DFT results

[PET-MAD-S 1.6 (machine-learned potential)] Ag₂GaAlO₄ [P-3m1]: volume of the conventional unit cell = 92.01 Å³, number of atoms in the cell = 8, volume per atom = 11.50 Å³
[r2SCAN] K2TaNbO6 [C2]: volume of the conventional unit cell = 316.9 Å³, number of formula units Z = 2
[r2SCAN] Ta2Ni [Fmmm]: volume of the conventional unit cell (Z = 4) = 184.8 Å³
[PET-OMAD-S (machine-learned potential)] CuZr [Cm]: volume of the conventional unit cell = 269.8 Å³, number of atoms in the cell = 16
[vdW-DF-cx] SnSe [Pnma]: volume of the conventional unit cell = 208.2 Å³, number of formula units Z = 4
[PBEsol] HgZn3S3Se [P3m1]: volume of the conventional unit cell = 171.3 Å³, number of atoms in the cell = 8
[SevenNet-l3i5+D3(BJ) (machine-learned potential)] Mg₂CdHg₂S₅ [I-4m2]: volume of the conventional unit cell = 486.7 Å³, number of atoms in the cell = 20
[LDA] AlSiCN [P3m1]: volume of the conventional unit cell (4 atoms) = 40.60 Å³
[AM05+SOC] YSn₂N₃ [P-3m1]: volume of the conventional unit cell (6 atoms) = 84.76 Å³
[SevenNet-l3i5 (machine-learned potential)] TaNb₃As₂N₂ [Pmm2] (remark: doubtful: it relaxed to a cell whose proportions differ from the given one's by over 8%): volume of the conventional unit cell (8 atoms) = 114.3 Å³
[r2SCAN] Lu₅Mg₂₄ [I-43m]: volume of the conventional unit cell = 1378 Å³, number of atoms in the cell = 58
[GFN1-xTB (tight binding)] Ga₅PAs₄ [R3m]: volume of the conventional unit cell (hexagonal axes) = 710.6 Å³, number of formula units Z = 3, volume per atom = 23.69 Å³
[PBEsol] Cd₅HgS₂Se₄ [P1]: volume of the conventional unit cell (12 atoms) = 326.0 Å³
[PBE+D3] silver pyrovanadate [Pbca] (remark: it relaxed far from the starting structure): volume of the conventional unit cell (208 atoms) = 2887 Å³
[LDA] Ti₂SnS₆ [P-31m]: volume of the conventional unit cell = 169.5 Å³, number of formula units Z = 1
[SevenNet-l3i5 (machine-learned potential)] PtPdNi₂Si₄ [Pm]: volume of the conventional unit cell = 109.3 Å³, number of formula units Z = 1, volume per atom = 13.67 Å³
[PBE] Ni₄GeSi₃ [Pm]: volume of the conventional unit cell = 100.8 Å³, number of atoms in the cell = 8, volume per atom = 12.60 Å³
[r2SCAN] Mn₃AlC [Pm-3m] (remark: doubtful): volume of the conventional unit cell (Z = 1) = 61.93 Å³
[PBE] Fe2Al3Si [Fd-3m]: volume of the conventional unit cell (96 atoms) = 1242 Å³
[r2SCAN-L] Nb₃V₂Cr [Cmmm]: volume of the conventional unit cell = 185.5 Å³, number of formula units Z = 2, volume per atom = 15.46 Å³
[SevenNet-l3i5 (machine-learned potential)] inverse perovskite Sc₃InC: volume of the conventional unit cell (5 atoms) = 94.67 Å³
[r2SCAN] Y₂S₂Te [Immm]: volume of the conventional unit cell (Z = 2) = 302.7 Å³, volume per atom = 30.27 Å³
[r2SCAN] Tl₂CdGeTe₄ [I-42m]: volume of the conventional unit cell = 526.6 Å³, number of atoms in the cell = 16, volume per atom = 32.91 Å³
[PET-OMat-S+D3(BJ) (machine-learned potential)] Al3As3Si3SeS2 [P31m]: volume of the conventional unit cell = 267.0 Å³, number of formula units Z = 1, volume per atom = 22.25 Å³
[LDA] SnGe3 [P3m1]: volume of the conventional unit cell = 199.7 Å³, number of formula units Z = 2
[r2SCAN] Nb₄InZnC₂ [P-6m2]: volume of the conventional unit cell (Z = 1) = 121.5 Å³, volume per atom = 15.19 Å³
[MS0] RbAlGeBr₆ [P312]: volume of the conventional unit cell = 317.8 Å³, number of atoms in the cell = 9
[r2SCAN] triberyllium diphosphide [P-3m1]: volume of the conventional unit cell (5 atoms) = 61.00 Å³, volume per atom = 12.20 Å³
[PET-OMAD-S (machine-learned potential)] WPd3Cu2 [P4/mmm]: volume of the conventional unit cell = 81.81 Å³, number of atoms in the cell = 6
[r2SCAN] HfCuGe₂ [P4/nmm]: volume of the conventional unit cell = 129.0 Å³, number of formula units Z = 2
[SevenNet-0 (machine-learned potential)] HfZrNb₃CN₄ [Imm2]: volume of the conventional unit cell = 232.6 Å³, number of formula units Z = 2
[r2SCAN] theta-CuGa₂: volume of the conventional unit cell (3 atoms) = 45.54 Å³